Simulation summary

crystal & symmetry & case & functional & result \\
\hline
SrPd2 (111)/TiSi2 (001) [Fddd] junction & - & - & r²SCAN+rVV10 & work of separation 2.31 J/m²; shortest distance across 2.42 Å; contact potential -0.689 eV \\
Y4PdAg2Ga intermetallic & #166 & - & DFT-r2SCAN & interband ε2 (3 eV) 11; interband ε2 (5 eV) 6.8 \\
WNb4In3Bi8O28 & #1 & - & DFT-r2SCAN & largest atomic moment 0.33 μB; magnetisation 0.00 T; lead of parallel spins over the best other order -2 meV per magnetic atom \\
CdMgSi2P4 & #82 & -1.2% (001) biaxial strain & DFT-PBEsol & lowest optical phonon at the zone centre (negative if imaginary) 80.88 cm⁻¹ \\
zinc tin selenide (Zn2SnSe4) & #82 & Zn-site Sm (Sm_Zn), 2a position (0, 0, 0), optimal growth conditions for forming this defect & r²SCAN+rVV10 with HSE06 band edges & formation energy with Fermi level in mid gap 1.74 eV \\
AlSiAs & #31 & - & DFT-r2SCAN & electronic permittivity by r2SCAN 9.47 \\
scandium zinc antimonide (Sc5Zn2Sb) & #140 & - & DFT-r2SCAN & states at Fermi level with spin-orbit coupling 0.70 per eV per atom \\
SrS2 & C2/c & (010) surface, 6.7 Å film & optB88-vdW & surface electron affinity 2.7 eV \\
scandium carbide (Sc8C5) & #12 & - & DFT-r2SCAN & mean interband ε2 from 800 to 2500 nm 12 \\
Mg2NiSn2 intermetallic & #12 & - & DFT-r2SCAN & volume 21 Å³/atom \\
niobium gold carbide (Nb2AuC) & #194 & +3% (11-20) biaxial strain & vdW-DF2 & calculated band gap 0.0 eV \\
Pt8Ni & I4/mmm & (001) surface, 3.9 Å film & PBEsol+DMFT & largest lasting moment of a d shell in the paramagnet 0.692 μB; largest instantaneous moment of a d shell 1.061 μB \\